Simulation summary

Ba3Al2Si3 [P-62m] | PBE | unit-cell volume (Z = 1) 243.7 Å³